Computed values

- Nb2AuC [P63/mmc], +2% biaxial strain in the (11-20) plane: r²SCAN strain normal to the (11-20) plane -1.761 %